Computed values

At the r2SCAN+rVV10 level, C12H16N4NiO4S [C2/c] shows a total magnetic moment per formula unit of 2.00 Bohr magnetons.

According to r2SCAN meta-GGA, YSiBO5 [P21/c, No. 14] has a magnetic moment of 0.00 μB/formula unit.

At the r2SCAN meta-GGA level, LiV3O6 [P-1, No. 2] shows a total magnetic moment per formula unit of 4.0 Bohr magnetons.

According to HSE06 hybrid DFT, Ba2SrZrO5 [Imm2] has a magnetic moment of 0.00 μB per formula unit.

According to r2SCAN+rVV10, ScCoC2 [P4/nmm, No. 129] has a magnetic moment per formula unit of 0.00 μB.

At the DFT (PBE) level, Ba2NdIn [Fm-3m, No. 225] (remark: another spin order may be lower) shows a total spin moment per formula unit of 4.43 μB.

According to r2SCAN+rVV10, (H3O)4HfIrF12 [P-1, No. 2] (remark: the magnetic order is undecided) has a net magnetic moment of 1.00 μB per formula unit.

At the HSE06 hybrid DFT level, α-Zn3(PO4)2 shows a magnetic moment per formula unit of 0.00 μB.

According to r2SCAN meta-GGA, Cs2TlRhF6 [Fm-3m, No. 225] has a magnetic moment of 0.00 μB/formula unit.

At the vdW-DF level, Sr2ZrMnO6 [Fm-3m, No. 225] (remark: not the ground state) shows a total magnetic moment per formula unit of 3.0 Bohr magnetons.

At the r2SCAN meta-GGA level, Li2GeN2 [I-42d] shows a magnetic moment of 0.00 μB per formula unit.

According to BLYP, BaFeF4 [Cmc21, No. 36] (remark: in its own antiferromagnetic order) has a magnetic moment of 0.00 μB per formula unit.